Calculated properties

r²SCAN+rVV10 run on HfCs₂I₄Br₂ [C2/m] finished: 5p-projected electron count per Cs site in the occupied bands = 6.0, occupied Cs 5p band center relative to the valence band maximum = -7.30 eV, 5d-projected electron count per Hf site in the occupied bands = 2.6, 5p-projected electron count per I site in the occupied bands = 5.4, occupied I 5p band center relative to the valence band maximum = -1.28 eV, 4p-projected electron count per Br site in the occupied bands = 5.4
r²SCAN+rVV10 run on CuBa₂Sb₃ [Fmmm] finished: 5p-projected electron count per Ba site in the occupied bands = 6.0, band center ε_5p − EF of occupied Ba states = -13.83 eV, 3d-projected electron count per Cu site in the occupied bands = 9.8, band center ε_3d − EF of occupied Cu states = -3.09 eV, 5s-projected electron count per Sb site in the occupied bands = 1.8, band center ε_5s − EF of occupied Sb states = -9.27 eV
r²SCAN run on Ga₄AuCu₃Y₂ [P4̄m2] finished: 4s-projected electron count per Ga site in the occupied bands = 1.2, band center ε_4s − EF of occupied Ga states = -6.76 eV, 4p-projected electron count per Ga site in the occupied bands = 2.5, band center ε_4p − EF of occupied Ga states = -2.97 eV
r²SCAN run on InAgLa₂ [Fm3̄m] finished: 5d-projected electron count per La site in the occupied bands = 2.1, band center ε_5d − EF of occupied La states = -1.70 eV, 4f-projected electron count per La site in the occupied bands = 0.1, band center ε_4f − EF of occupied La states = -1.09 eV, 4d-projected electron count per Ag site in the occupied bands = 9.8, band center ε_4d − EF of occupied Ag states = -4.78 eV
r²SCAN run on BeNa₄P₂ [R3̄m] finished: 3p-projected electron count per P site in the occupied bands = 4.5, occupied P 3p band center relative to the valence band maximum = -1.35 eV
r²SCAN run on Al₃GaW₃Ge₂ [C2] finished: 3p-projected electron count per Al site in the occupied bands = 2.1, band center ε_3p − EF of occupied Al states = -4.34 eV, 4s-projected electron count per Ge site in the occupied bands = 1.2, band center ε_4s − EF of occupied Ge states = -9.12 eV, 4p-projected electron count per Ge site in the occupied bands = 2.8, band center ε_4p − EF of occupied Ge states = -4.17 eV
r²SCAN run on Rh₃EuB [Pm3̄m] finished: 5d-projected electron count per Eu site in the occupied bands = 1.9, band center ε_5d − EF of occupied Eu states = -2.52 eV, 4f-projected electron count per Eu site in the occupied bands = 6.5, band center ε_4f − EF of occupied Eu states = -0.51 eV, 4d-projected electron count per Rh site in the occupied bands = 8.2, band center ε_4d − EF of occupied Rh states = -2.33 eV
r²SCAN run on Ag₃Mg₃Sc₂ [R3m] finished: 3d-projected electron count per Sc site in the occupied bands = 2.1, band center ε_3d − EF of occupied Sc states = -1.44 eV, 4d-projected electron count per Ag site in the occupied bands = 9.8, band center ε_4d − EF of occupied Ag states = -5.25 eV
r²SCAN run on ZnBaF₆ [R3̄m] finished: 5p-projected electron count per Ba site in the occupied bands = 6.0, occupied Ba 5p band center relative to the valence band maximum = -8.43 eV, 3d-projected electron count per Zn site in the occupied bands = 9.5, occupied Zn 3d band center relative to the valence band maximum = -5.73 eV, 2p-projected electron count per F site in the occupied bands = 5.6, occupied F 2p band center relative to the valence band maximum = -1.55 eV